Q: What does DFT (r2SCAN) give for SnCaN2 in R-3m, no. 166?
A: The 1D u_rms(Ca) at 298 K is 0.069 Å, the 1D u_rms(Sn) at 298 K is 0.056 Å and the 1D u_rms(N) at 298 K is 0.067 Å.

Task: estimate the DFT (PBEsol) result for Ga2PbSe2Te2 in Cccm, no. 66.
Answer: calculated lowest direct bandgap 1.177 eV

Q: What does SOGGA give for Ni2V5Ta in P-4m2, no. 115?
A: The calculated bandgap is 0.00 eV.

Task: estimate the r²SCAN+rVV10 result for C12H10B2N2O2 in P21/c, no. 14.
Answer: E(VB) − E(VB−1) 0.00 eV

Q: What does r²SCAN+rVV10 give for C5H4CuN3O in Pnma, no. 62?
A: The bulk modulus is 21 GPa.

Task: estimate the r²SCAN+rVV10 result for PuO2(O2)·4H2O in C2/c.
Answer: magnetic moment at the Pu site 1.67 μ_B

Task: estimate the SevenNet-l3i5+D3(BJ) (machine-learned potential) result for a sheet of SiTe in Cmc21 (1 layer) (remark: doubtful).
Answer: E_form 0.04 eV/atom

Q: What does DFT (r2SCAN) give for Pt2Rh5Ni2 in C2/m, no. 12?
A: The magnitude of ms(Ni) with SOC is 1.01 μ_B, the magnitude of ms(Rh) with SOC is 0.65 μ_B, the magnitude of ms(Pt) with SOC is 0.32 μ_B and the net spin magnetic moment including spin–orbit interaction is 5.65 μB per formula unit.

Task: estimate the r²SCAN+rVV10 result for RbNaTcBr6 in P-31c.
Answer: rubidium 4p occupation number per atom 6.0, occupied Rb 4p band center relative to the valence band maximum -9.24 eV, technetium 4d occupation number per atom 5.3, occupied Tc 4d band center relative to the valence band maximum -2.55 eV, bromine 4p occupation number per atom 5.4 and occupied Br 4p band center relative to the valence band maximum -1.43 eV

Q: What does DFT (r2SCAN) give for MgIrCuZn in Pmmm?
A: The Cu NQCC (absolute value) is 33.0 MHz, the max. NQR freq. (Cu) is 16.5 MHz, the EFG tensor eigenvalue Vzz for Zn is 6.06 ×10²¹ V/m², the EFG asymmetry parameter η at the Zn site is 0.04, the Zn NQCC (absolute value) is 17.9 MHz and the max. NQR freq. (Zn) is 5.36 MHz.

Task: estimate the r²SCAN, from the Fermi surface result for tetragonal germanium phosphide.
Answer: mean plasma energy ħω_p 8.18 eV

Task: estimate the DFT (r2SCAN) result for UNd3O6Cl3 in P63/m, no. 176.
Answer: averaged Nd self-IFC 149 N/m, averaged U self-IFC 571 N/m, averaged O self-IFC 169 N/m and averaged Cl self-IFC 65 N/m